crystal & symmetry & functional & result \\
\hline
Mo4WNb & Cmmm, orthorhombic & r2SCAN & unit cell volume 192.1 Å³; number of formula units Z 2; volume per atom 16.01 Å³ \\
NaTaXe2Cl6 & Fm-3m & r2SCAN+rVV10 & unit cell volume (Z = 4) 1206 Å³ \\
GaNi4Fe2Mn & Amm2, orthorhombic & PBEsol & volume of the conventional unit cell 179.1 Å³; number of atoms in the cell 16 \\
ZrAgKS3 & P2_1/m, monoclinic & r2SCAN+rVV10 & volume of the conventional unit cell 277.0 Å³; number of formula units Z 2; volume per atom 23.08 Å³ \\
Ag5TaMg4 & P4/mmm, tetragonal & PBEsol & volume of the conventional unit cell (10 atoms) 173.8 Å³ \\
NiFe3Si8 & Pmmm, orthorhombic & PBE & volume of the unit cell (Z = 1) 157.2 Å³ \\
Pt3La2Mg2 & R-3m, rhombohedral & PBEsol & unit cell volume (hexagonal axes, 21 atoms) 467.3 Å³; volume per atom 22.25 Å³ \\
RuIrScB2 & I-4m2, tetragonal & r2SCAN & volume of the conventional unit cell 122.1 Å³; number of formula units Z 2 \\
Ge3S2Se4 & P3m1, trigonal & LDA & unit cell volume (Z = 1) 185.6 Å³; volume per atom 20.62 Å³ \\
Re4As6S3 & R3m, rhombohedral & r2SCAN+rVV10 & cell volume V (hexagonal axes) 725.8 Å³; number of formula units Z 3; volume per atom 18.61 Å³ \\
Ga4Al3NSb6 & R3m & r2SCAN & volume of the unit cell (hexagonal axes) 1111 Å³; number of formula units Z 3 \\
InSbO4·H2O & P-1, triclinic & r2SCAN & volume of the unit cell 221.4 Å³; number of formula units Z 2; volume per atom 12.30 Å³ \\